Calculations on Ag3Ge2Hg2NaS8 (space group P-4) with r²SCAN yield a magnetic moment of 0.00 μB per formula unit.
Calculations on CaFeOSe (space group Pnma) with r²SCAN yield a magnetic moment of 0.00 μB per formula unit.